Computed values

According to MACE-MPA-0 (machine-learned potential), RhCu2Al (F-43m) has a lowest zone-center optical phonon frequency (negative if imaginary) of 146.0 cm^-1.
At the r2SCAN+SOC level, p-type carriers in elpasolite AlNaK2F6 (remark: The holes are so heavy that they may hop rather than move in bands, which the calculation assumes) shows a highest power factor normalised by the relaxation time at room temperature of 27 ×10¹⁰ W/(m K² s), a highest power factor normalised by the relaxation time at 600 K of 30 ×10¹⁰ W/(m K² s) and a highest power factor normalised by the relaxation time at 900 K of 27 ×10¹⁰ W/(m K² s).
At the r²SCAN level, a neutral Hf vacancy (V_Hf) in strontium hafnium zirconium oxide Sr4Hf3ZrO12 (P-1) (1b site (0, 0, 0.5), under Hf-rich conditions) shows a ΔM_tot of 0.0 μB.
According to HSE06, the (011) surface of Ba2Cu2O5 (Pna21) (ending in Ba over O, from the bulk band edges) has a conduction band minimum below the vacuum level of 1.93 eV.
At the HSE06+SOC level, InAs0.3125Sb0.6875/In0.4375Al0.5625Sb, strained to In0.4375Al0.5625Sb (001) (remark: a layer has next to no gap) shows a conduction band lineup (In0.4375Al0.5625Sb measured from InAs0.3125Sb0.6875) of 1.00 eV, a valence band lineup (InAs0.3125Sb0.6875 measured from In0.4375Al0.5625Sb) of 0.173 eV, a theoretical Eg(InAs0.3125Sb0.6875) of -0.0559 eV and a theoretical Eg(In0.4375Al0.5625Sb) of 1.12 eV.
According to HSE06, MnCo2Ge (Fm-3m) (+1.5% biaxial strain in the (001) plane) has a volume per atom of 12.1 A^3/atom.
At the r²SCAN level, TlGeTaS5 (P-1) shows a Ta-site Vzz of 6.34 ×10²¹ V/m², a tantalum electric field gradient (EFG) asymmetry parameter of 0.09, an absolute value of the nuclear quadrupole coupling constant of tantalum of 486 MHz and a highest ν_NQR(Ta) of 104 MHz.
According to r2SCAN+rVV10, tetragonal dicobalt boride (101) on rhombohedral PdCoO2 (0001) has a work of separation W_sep of 5.10 J m-2, a shortest film–substrate distance of 2.10 Å and a work function difference (Co2B minus PdCoO2) of 0.01 eV.
At the HSE06+D3 level, ordered ZnTe0.5Se0.5 (R3m) shows a theoretical minimum direct band gap of 1.58 eV, a D_calc of 5.64 g/cm3 and an energy above the convex hull of competing phases of 30 meV per atom. As measured, ZnTe0.5Se0.5 (alloy, F-43m) has a band gap of 2.3 eV.
At the r²SCAN level, intermetallic Ca2CuAg (P4/mmm) shows a silver electric field gradient (EFG) asymmetry parameter of 0.00.
At the r2SCAN+rVV10 level, the barium strontium bismuth iodide Ba2Sr2Bi2I (R-3m) shows a volume per atom of 43.6 A^3/atom.
According to HSE06, the thallium titanium chloride Tl2TiCl5 (Pmmm) has a theoretical minimum direct band gap of 2.59 eV and a theoretical fundamental gap including spin–orbit effects of 2.57 eV.
According to r2SCAN+rVV10, amorphous Si-Al-O-N (cation ratio Si:Al = 95:5, N/(N+O) = 0.95) (remark: a learned potential made the glass) has a material density of 3.05 g/cm3.
At the r²SCAN level, ZrNb(PO4)3 (R3c) shows a max. phonon frequency of 1287 cm^-1, a DOS-weighted average phonon frequency ωav of 500 cm^-1, a Debye temperature from the first moment of the phonon density of states of 960 K, a largest phonon DOS gap of 251 cm^-1, an E_ZPE of 93.1 meV per atom and a cv at 298 K of 0.583 J g⁻¹ K⁻¹.
According to r²SCAN, Al migration by the interstitial mechanism in ZnTe (F-43m) (zinc-blende, charge +3) (remark: In r2SCAN a form with the displaced host atom further from the guest, or the host further rearranged, lies up to 0.5 eV below the lowest compact form) has a ΔEm for 3D migration of 0.91 eV.
According to r2SCAN+U, AlMo5O9 (P-3) has a maximum local moment m_max of 1.71 μB and an energy of the lowest non-ferromagnetic order relative to the ferromagnetic state of -252 meV per magnetic atom.
At the optB88-vdW level, a neutral Tl self-interstitial (Tl_i) in TlMgO6I (P312) (27-atom cell, μi = μi(pure element)) (remark: doubtful: it includes the strain energy of another functional's geometry) shows a formation energy of 1.93 eV.
According to r2SCAN+rVV10 with HSE06 band edges, zirconium diselenide monolayer supported on 1T-TaS2 (remark: this method failed a lab check: a barrier's change between two contacts, against spectra) has an electron barrier height of 0.373 eV and a hole barrier height of 0.67 eV.
According to r2SCAN+rVV10, orthorhombic zirconium(IV) nitride (100) on orthorhombic Cu2HgSiSe4 (110) has a work of separation W_sep of 0.98 J m-2, a shortest film–substrate distance of 1.87 Å and an interface dipole of -0.54 eV.
According to r²SCAN, a dilute Sn solute in SrAl4 (I4/mmm) (remark: it replaces Al; with a chemical potential of -0.2 eV for the replaced atom) has a heat of solution with respect to the pure elemental solute of -0.15 eV.
According to r2SCAN+SOC, HfCr4Al (F-43m) has an orbital moment μL of Cr for spins parallel to the a axis of -0.029 μB and an orbital moment of Cr for c-axis magnetisation of -0.029 μB.
At the r2SCAN+rVV10 level, CrGeS3 (P21/m) shows an average atomic basin volume of chromium from Bader analysis of 9.6 Å3, an average atomic basin volume of germanium from Bader analysis of 13.2 Å3 and an average atomic basin volume of sulfur from Bader analysis of 23.7 Å3.
At the r²SCAN level, CoZr3CsP2S2 (P21/m) shows a formation enthalpy of -1.42 eV per atom.
According to r²SCAN, the chromium titanium selenide CrTi4Se8 (R-3m) has a number of 3d electrons per chromium atom in filled states of 4.8, a mean energy of the filled chromium 3d states measured from the Fermi level of -2.05 eV, a number of 3d electrons per titanium atom in filled states of 2.7, a mean energy of the filled titanium 3d states measured from the Fermi level of -2.93 eV, a number of 4p electrons per selenium atom in filled states of 4.6 and a mean energy of the filled selenium 4p states measured from the Fermi level of -3.47 eV.